Simulation summary

r²SCAN gives RhPd6Ag (C2/m) an average Bader volume of Rh of 14.8 Å³, an average Bader volume of Pd of 15.2 Å³ and an average Bader volume of Ag of 14.9 Å³.

r2SCAN+rVV10 gives C₈H₄O₆U (C2/c) an average Bader volume of U of 15.4 Å³, an average Bader volume of H of 6.0 Å³, an average Bader volume of C of 9.3 Å³ and an average Bader volume of O of 16.2 Å³.

r²SCAN predicts that Zr₂Pt (Pnma) has an average Bader volume of Zr of 15.7 Å³ and an average Bader volume of Pt of 31.2 Å³.

r²SCAN predicts that Nb₅Rh₄Ir (P4/mmm) has an average Bader volume of Nb of 13.4 Å³, an average Bader volume of Rh of 17.7 Å³ and an average Bader volume of Ir of 18.9 Å³.

r²SCAN predicts that YFe₂Al₃ (Cmcm) has an average Bader volume of Y of 17.1 Å³, an average Bader volume of Fe of 22.3 Å³ and an average Bader volume of Al of 12.9 Å³.

r²SCAN predicts that Ni₃Pd₃S₈ (R-3m) has an average Bader volume of Ni of 9.4 Å³, an average Bader volume of Pd of 17.6 Å³ and an average Bader volume of S of 18.7 Å³.

r²SCAN gives CePdGa₃ (Cmcm) an average Bader volume of Ce of 21.7 Å³, an average Bader volume of Pd of 21.3 Å³ and an average Bader volume of Ga of 17.9 Å³.

r²SCAN predicts that Zr₆Ru₅Pt (Immm) has an average Bader volume of Zr of 13.1 Å³, an average Bader volume of Ru of 21.6 Å³ and an average Bader volume of Pt of 23.6 Å³.